Computed values

When Cs₃MoSe₃ in C2/m is calculated with r2SCAN+rVV10, the mean Bader basin volume (Cs) is 39.5 Å³, the mean Bader basin volume (Mo) is 18.5 Å³ and the mean Bader basin volume (Se) is 42.2 Å³.
When AcCoGeH in P4/nmm is calculated with r2SCAN, the nearest neighbours (Co–Ge) is 2.38 Å and the nearest neighbours (Ac–H) is 2.59 Å.
When La₄BBr₅ in C2/m is calculated with r2SCAN+rVV10, the states at the Fermi level is 0.49 per eV per atom.
We ran r2SCAN on a (100)-oriented surface of LaAg₂Zn₂ in I4/mmm (4.3 Å film) and found that its mean distance to the nearest neighbour is 2.731 Å, its distance between the film's outermost nuclei is 2.721 Å and its shortest distance between two atoms is 2.564 Å.
When a (100)-oriented surface of α-CoSn₃ is calculated with RPBE, the adsorption energy of H by RPBE is 0.37 eV, the adsorption energy of S by RPBE is -0.16 eV and the adsorption energy of H less that of S by RPBE is 0.53 eV.
When K₂Cd(SeO₃)₂ in R3̄m is calculated with r2SCAN shifted to the HSE06 gap, the onset of direct absorption at 1 per μm is 5.68 eV, the computed onset above band gap is 0.21 eV, the onset of direct absorption at 10 per μm is 5.80 eV, the direct absorption at 589 nm is 0.00 per μm and the efficiency of an ideal solar cell 0.5 μm thick by direct absorption is 0.0 %.
When YMn₂AlO₂(BO₃)₂ in Pc is calculated with r2SCAN+U, the shear modulus is 56.4 GPa, the Young's modulus is 149 GPa, the Poisson ratio is 0.32, the density is 4.12 g/cm³, the hydrostatic bulk modulus is 136 GPa and the universal anisotropy index is 0.61.
We ran r2SCAN on Tm₂O₂(CN₂) in P3̄m1 (at 300 K) and found that its cubic forces at classical thermal displacements percent of harmonic is 15, its four phonon percent of heat carrying phonons scattering is 13 and its tunnelling percent of conductivity is 3.
We ran r2SCAN on BaCrSe₂F in P2₁/m and found that its vibrational free energy (50 K) is 31 meV/atom, its vibrational free energy (100 K) is 27 meV/atom, its vibrational free energy (200 K) is 6 meV/atom, its vibrational free energy (298 K) is -25 meV/atom, its vibrational free energy (600 K) is -163 meV/atom and its vibrational free energy (1000 K) is -406 meV/atom.
We ran r2SCAN on Hf₄AuGa₃ in Pmm2 and found that its electrons per atom (filled shells, Ga 4p) is 2.5 and its band centre from the Fermi level (filled shells, Ga 4p) is -2.80 eV.
When RbYNiCl₆ in P312 is calculated with r2SCAN+U+rVV10, the nearest neighbours (Ni–Cl) is 2.43 Å, the nearest neighbours (Y–Cl) is 2.63 Å and the nearest neighbours (Rb–Cl) is 3.23 Å.
We ran CHGNet 0.3.0 (machine-learned potential) on Ti₆O in P3̄1m (+2% uniaxial strain along [11-20]) and found that its lowest optical phonon at the zone centre (negative if imaginary) is -102.4 cm⁻¹.
When Mg2MnTaO6 in P1 is calculated with r2SCAN+U, the sizes of spin moments (with spin-orbit coupling, Mn) is 3.33 μB and the net spin moment (with spin-orbit coupling) is 4.00 μB per formula unit.
When CeTi₂O₅ in Pmmn is calculated with HSE06, the volume is 13.6 Å³ per atom.
We ran r2SCAN on Sr5Au2Si2 in Cmce and found that its volume is 30.7 Å³ per atom.
When a neutral V_{H} center (site 1 of 2) in GeSH₂ in Cm (36-atom cell) is calculated with HSE06, the computed gap between filled and empty levels is 1.075 eV, the net spin moment of the cell is 1 μB and the largest spin moment on one atom is 0.247 μB.